Calculated properties

We ran r²SCAN on NiSbAs (Pmn21) and found that its electronic DOS at the Fermi energy is 0.42 per eV per atom.
When Zr4GdLa3O14 (R-3m, No. 166) is calculated with r²SCAN, the shortest Zr–O bond length is 2.10 Å, the shortest Gd–O bond length is 2.25 Å and the shortest La–O bond length is 2.36 Å.
As measured, C (P63/mmc) has a thermal conductivity of 160 W/(m K) (graphite, 273 K, natural graphite). We ran r2SCAN+rVV10 on hexagonal graphite (C) (300 K) and found that its κph is 1100 W m-1 K-1, its lattice thermal conductivity κ_pure of isotopically pure material is 1200 W m-1 K-1, its lattice thermal conductivity at a crystallite size of 100 nm is 250 W m-1 K-1, its lattice heat diffusivity is 710 mm²/s, its volumetric heat capacity at constant volume is 1.61 MJ/(m³ K) and its anharmonic linewidth/frequency (heat-capacity-weighted, %) is 0.20.
We ran r2SCAN+rVV10 with HSE06 band edges on F-43m CuI(110) on F-43m GaSb(110) (remark: not checked against measurements) and found that its barrier height for holes going from CuI to GaSb is -0.86 eV and its barrier height for electrons going from GaSb to CuI is 1.08 eV.
When TlTmSe2 (R-3m) is calculated with r2SCAN + spin-orbit coupling, the ni at 900 K is 3.8e+16 per cm³.
We ran r2SCAN+rVV10 on C12H16CdK2N12O16 (C2/m, No. 12) and found that its mh at 11° to the (100) plane normal is 9.0 mₑ, its effective mass of holes in the b direction is 45 mₑ and its effective mass of holes at 11° to the c-axis is 47 mₑ.
When Al10PtBa3O20 (C2/m, No. 12) is calculated with r²SCAN, the single-crystal elastic constant C46 is 2.0 GPa.
When NiAsS (Pmn21) is calculated with r²SCAN, the bulk modulus under hydrostatic loading is 104 GPa.
We ran r2SCAN+rVV10 on Y6P2Te3S (C2/m, No. 12) and found that its shortest Y–P bond length is 2.75 Å, its shortest Y–S bond length is 2.78 Å and its shortest Y–Te bond length is 3.11 Å.
We ran r²SCAN on AgSc5 (P4/mmm, No. 123) and found that its E_f is -0.05 eV per atom.
We ran r2SCAN+rVV10 with HSE06 band edges on I4/m Nb4N5(001) on Fd-3m C(100) (remark: this method failed a lab check: a barrier's change between two metals on one substrate) and found that its electron Schottky barrier is 4.20 eV and its hole Schottky barrier is 1.10 eV.
We ran r²SCAN on aluminogermanate sodalite Al3Li4Ge3O12Cl (300 K) and found that its median phonon MFP for thermal transport is 81 nm, its median speed of heat-carrying phonons is 3.0 km s⁻¹ and its median phonon lifetime (heat-carrying modes) is 26 ps.
When RuNb5Ti2 (Pbam, No. 55) is calculated with r²SCAN, the principal component of the electric field gradient at the titanium site is -0.43 ×10²¹ V/m², the η of the EFG at Ti is 0.94, the unsigned quadrupole coupling constant (QCC) of Ti is 2.59 MHz, the Ti NQR frequency ν_NQR (highest line) is 0.502 MHz, the principal component of the electric field gradient at the ruthenium site is -7.23 ×10²¹ V/m² and the η of the EFG at Ru is 0.56.
When Sc4CSeS2 (P2/m, No. 10) is calculated with r²SCAN, the interband part of Im ε(ω) at a photon energy of 0.5 eV is 33, the interband part of Im ε(ω) at a photon energy of 0.75 eV is 14, the interband part of Im ε(ω) at a photon energy of 1 eV is 8.3, the interband part of Im ε(ω) at a photon energy of 1.25 eV is 5.3, the interband part of Im ε(ω) at a photon energy of 1.5 eV is 6.6 and the interband part of Im ε(ω) at a photon energy of 2 eV is 4.2.
We ran r²SCAN on Al3Zn2Ca (P6/mmm, No. 191) and found that its shear modulus is 31.8 GPa, its E is 82.7 GPa, its Poisson ratio is 0.30, its mass density is 3.75 g/cc, its bulk modulus under hydrostatic loading is 68.0 GPa and its universal elastic anisotropy index is 0.21.
We ran r²SCAN on Cr5GeB2 (I4/mcm) and found that its E_f is -0.18 eV per atom.
As measured, Al2ZnO4 (Fd-3m) has a C44 of 139 GPa (spinel, single crystal, 298 K, Brillouin scattering). When Al2ZnO4 spinel (Fd-3m, No. 227) is calculated with optB88-vdW, the elastic constant C33 is 285 GPa, the elastic constant C44 is 141 GPa and the elastic constant C66 is 141 GPa.
We ran r²SCAN on Ga in place of Si at the interface of Pt2Si(001) on Si(001) (1.69×10¹⁴ per cm²) (remark: another sort of site lies lower; the contact is strongly strained; an idealized interface; this method failed its lab check) and found that its E(impurity at interface) − E(impurity in bulk Si) is -0.67 eV, its dopant energy at the interface relative to that in bulk Pt2Si is -0.56 eV and its transfer energy from bulk Si to bulk Pt2Si is -0.11 eV.
When ordered ZrSe0.5S1.5 (C2/m, No. 12) is calculated with HSE06 + spin-orbit coupling, the undoped electrical conductivity over relaxation time along the best-conducting direction at 600 K is 4.9e-05 ×10¹⁸ per Ω m s, the undoped electrical conductivity over relaxation time along the best-conducting direction at 900 K is 0.0059 ×10¹⁸ per Ω m s, the undoped σ/τ along the second-best conducting axis at 600 K is 4.6e-05 ×10¹⁸ per Ω m s, the undoped σ/τ along the second-best conducting axis at 900 K is 0.0052 ×10¹⁸ per Ω m s, the electrical conductivity divided by relaxation time (undoped, third-best conducting axis, 600 K) is 2.2e-05 ×10¹⁸ per Ω m s and the electrical conductivity divided by relaxation time (undoped, third-best conducting axis, 900 K) is 0.0028 ×10¹⁸ per Ω m s.
When SnCr2Nb6 (Imm2, No. 44) is calculated with WC, the D(E) averaged from about 0.2 eV below to about 0.2 eV above EF is 1.052 states/eV per atom.
When AuPt4P (C2/c, No. 15) is calculated with r²SCAN, the V/N is 16.2 A^3/atom.
When Sr vacancy in BaSrO2 (R-3m) is calculated with r2SCAN with HSE06 band edges (remark: further charges may be stable), the emission FWHM at 300 K for electron capture in charge state -1 is 0.50 eV.
When Ca2PBr (R-3m, No. 166) is calculated with r2SCAN+rVV10, the single-crystal elastic constant C11 is 84.0 GPa, the single-crystal elastic constant C12 is 23.3 GPa, the single-crystal elastic constant C13 is 21.9 GPa, the single-crystal elastic constant C33 is 61.5 GPa, the single-crystal elastic constant C44 is 23.1 GPa and the single-crystal elastic constant C14 is 1.5 GPa.
When a neutral W-on-Mo antisite in a sheet of WMoSe2Te2 (36-atom cell) is calculated with TM, the electron affinity χ is 3.77 eV.
We ran r²SCAN on Pb2O3 (P21/c) and found that its bulk modulus is 28 GPa.
We ran PBEsol+DMFT at 600 K with a fixed double counting, paramagnetic on Al5CoMn (Cmcm, No. 63) (double counting: fixed, bands: pbesol, kelvin: 600) and found that its gap in the paramagnetic DMFT spectral function is 0.0 eV, its ratio of the DMFT effective mass to the band mass is 1.97, its Sommerfeld parameter γ per f.u. in dynamical mean-field theory (DMFT) is 12.7 mJ/(mol K²), its largest long-lived local moment along one axis in paramagnetic DMFT is 1.19 μ_B and its largest instantaneous local magnetic moment along one axis from DMFT is 2.25 μ_B.
When PuAc2Tl3S6 (C2/m, No. 12) is calculated with r2SCAN+rVV10, the total magnetic moment per atom is 0.00 μB per atom.
We ran r2SCAN + spin-orbit coupling on AgBSe2 (C2/c, No. 15) and found that its thermopower S (undoped, T = 900 K) is 63 μV/K.
When Cr(110)/rutile-structured TiO2(101) is calculated with r2SCAN+rVV10, the equilibrium interface separation deq is 1.34 Å.
We ran r²SCAN on Ba3Al2HfO8 (P-3m1) and found that its density-of-states mass of conduction electrons is 0.74 mₑ, its conduction band effective density of states Nc at 300 K is 1.6e+19 per cm³, its energy of the next conduction band above the lowest one is 0.03 eV, its hole eff. mass is 4.1 mₑ, its density of states effective mass of holes is 5.1 mₑ and its effective DOS Nv (T = 300 K) is 2.9e+20 per cm³.
When IrNiSrP2 (I-4m2, No. 119) is calculated with r²SCAN, the Drude plasma frequency is 4.50 eV, the root-mean-square Fermi velocity is 4.91 ×10⁵ m/s, the product of electrical resistivity ρ and carrier mean free path λ is 12.7 ×10⁻¹⁶ Ω m², the ħω_p,min is 3.46 eV, the maximum plasma frequency is 4.94 eV and the product of bulk resistivity and mean free path (ρ0λ) along the optimal axis is 10.3 ×10⁻¹⁶ Ω m².
When Pt migration by the interstitial mechanism in BAs (zinc-blende, charge 0) is calculated with r²SCAN (remark: this method missed its lab check), the energy barrier for migration in three dimensions is 1.08 eV.